Y₂MgAu₃Al₄ [P4̄m2] by r²SCAN -> bulk modulus B0 98 GPa
huntite CaMg₃(CO₃)₄ by r²SCAN -> bulk modulus B0 110 GPa
CaNi₂Al [R3̄m] by PBEsol -> bulk modulus B0 71 GPa
Mg₂InN [R3̄m] by r²SCAN -> bulk modulus B0 67 GPa
Y₃Mg₃Zn₂Al [P6̄2m] by r²SCAN -> bulk modulus B0 58 GPa
Er2AlTe [Cmcm] by r²SCAN -> bulk modulus B0 68 GPa
HoFe₂Ge₂ [I4/mmm] by r²SCAN -> bulk modulus B0 116 GPa
MgHfAu2 [Fm-3m] by r²SCAN -> bulk modulus B0 135 GPa
La₉Ni₅O₁₉ [Fmm2] by r²SCAN+U -> bulk modulus B0 132 GPa
Pt₆Cu₅As [Immm] by r²SCAN -> bulk modulus B0 207 GPa
LaAu₃B [Pm3̄m] by PBEsol -> bulk modulus B0 127 GPa
Na3F2Cl [P-3m1] by PBEsol -> bulk modulus B0 38 GPa
Mo₂RhPd [P4/mmm] by r²SCAN -> bulk modulus B0 267 GPa
Ni₃Mo₂O₈(TeO₃) [C2/m] by r²SCAN+U -> bulk modulus B0 106 GPa
SrCu₂GeP [I4mm] by r²SCAN -> bulk modulus B0 86 GPa
ScZrAl [I4mm] by r²SCAN -> bulk modulus B0 87 GPa